Calculated properties

When Co2TiSi (space group Fm-3m) is calculated with B3LYP, the magnetic moment is 2.0 μB per formula unit.
We ran r²SCAN+rVV10 on NaPbSb (space group #186) and found that its magnetic moment is 0.00 μB per formula unit.
We ran DFT-HSE06 on Ba2YRuO6 (space group Fm-3m) and found that its magnetic moment is 0.00 μB per formula unit.
We ran DFT-r2SCAN on PtAuGa4 (space group #123) and found that its magnetic moment is 0.00 μB per formula unit.
When Fe3TiSn2(PO4)6 (space group #146) is calculated with r²SCAN+U, the magnetic moment is 0.00 μB per formula unit.
We ran HSEsol on CrSe2 (space group #164) and found that its magnetic moment is 2.38 μB per formula unit.
We ran DFT-r2SCAN on AcBiO2Se (space group #38) and found that its magnetic moment is 0.00 μB per formula unit.
When RbPbPS4 (space group #19) is calculated with DFT-r2SCAN, the magnetic moment is 0.00 μB per formula unit.
When Sn5C (space group #7) is calculated with DFT-r2SCAN, the magnetic moment is 0.00 μB per formula unit.
When NiRuP (space group #62) is calculated with DFT-r2SCAN, the magnetic moment is 0.14 μB per formula unit.
When SrCa3Ru4O12 (space group Pm) is calculated with DFT-r2SCAN, the magnetic moment is 8.0 μB per formula unit.
We ran HSE06+D3 on LuSBr (space group #59) and found that its magnetic moment is 0.00 μB per formula unit.
When Ag4S2F3 (space group #15) is calculated with DFT-r2SCAN, the magnetic moment is 0.00 μB per formula unit.
We ran r²SCAN+rVV10 on KNaAs2H4 (space group #140) and found that its magnetic moment is 0.00 μB per formula unit.
We ran DFT-r2SCAN on Mg3ZrCu2 (space group #129) and found that its magnetic moment is 0.00 μB per formula unit.
When B6P (space group R-3m) is calculated with DFT-r2SCAN, the magnetic moment is 0.00 μB per formula unit.